SrIrIn3 in Imma
functional: DFT-r2SCAN
unit-cell volume (20 atoms): 546.8 Å³

monoclinic C4MnNTe5 in C2/c, No. 15
functional: rVV10
unit-cell volume: 1069 Å³
number of atoms in the cell: 44

MgIrP in P21/c
functional: DFT-r2SCAN
unit-cell volume: 185.5 Å³
number of formula units Z: 4

trigonal Mo2W4Ta3 in P-3m1, No. 164
functional: DFT-r2SCAN
unit-cell volume: 147.7 Å³
number of atoms in the cell: 9